Computed values

crystal & symmetry & case & functional & result \\
\hline
hexagonal WNb$_7$Ti$_2$Se$_{14}$S$_2$ & P$\bar{6}$m2 & double counting: fixed, bands: r2scan, kelvin: 600 & r2SCAN+DMFT at 600 K with a fixed double counting & proportion of states on the magnetic ions at the poorer edge of the DMFT band gap, defined as 0 if the gap is absent or set by a broad band 0.00 % \\
HfTi2N2 & R-3m & - & PBEsol+DMFT at 600 K with a fixed double counting & proportion of states on the magnetic ions at the poorer edge of the DMFT band gap, defined as 0 if the gap is absent or set by a broad band 0.00 % \\
hexagonal ScVN$_2$ (scandium vanadium nitride) & P6$_3$/mmc & - & PBEsol+DMFT at 600 K & proportion of states on the magnetic ions at the poorer edge of the DMFT band gap, defined as 0 if the gap is absent or set by a broad band 0.00 % \\
rhombohedral intermetallic Y$_2$Co$_3$Zn$_{14}$ & R$\bar{3}$m & double counting: fixed, kelvin: 600 & PBEsol+DMFT at 600 K with a fixed double counting & proportion of states on the magnetic ions at the poorer edge of the DMFT band gap, defined as 0 if the gap is absent or set by a broad band 0.00 % \\
cubic intermetallic V$_3$Mn$_4$Ga & Im$\bar{3}$m & double counting: fixed, kelvin: 600 & PBEsol+DMFT at 600 K with a fixed double counting & proportion of states on the magnetic ions at the poorer edge of the DMFT band gap, defined as 0 if the gap is absent or set by a broad band 0.00 % \\
orthorhombic SrCoN (strontium cobalt nitride) & Pbcm & double counting: following, bands: r2scan, kelvin: 600 & r2SCAN+DMFT at 600 K & proportion of states on the magnetic ions at the poorer edge of the DMFT band gap, defined as 0 if the gap is absent or set by a broad band 0.00 % \\
cubic intermetallic ScZrFe$_4$ & F$\bar{4}$3m & j: 1.0, double counting: fixed, bands: r2scan, kelvin: 600 & r2SCAN+DMFT at 600 K with J = 1 eV and a fixed double counting & proportion of states on the magnetic ions at the poorer edge of the DMFT band gap, defined as 0 if the gap is absent or set by a broad band 0.00 % \\
tetragonal ZrFe$_2$Ge$_2$ (zirconium iron germanide) & I4/mmm & double counting: fixed, bands: r2scan, kelvin: 600 & r2SCAN+DMFT at 600 K with a fixed double counting & proportion of states on the magnetic ions at the poorer edge of the DMFT band gap, defined as 0 if the gap is absent or set by a broad band 0.00 % \\
orthorhombic intermetallic Fe$_2$Pt$_3$ & Fdd2 & - & r2SCAN+DMFT at 600 K with a fixed double counting & proportion of states on the magnetic ions at the poorer edge of the DMFT band gap, defined as 0 if the gap is absent or set by a broad band 0.00 %; DMFT average long-lived local moment per Fe atom 2.72 μB \\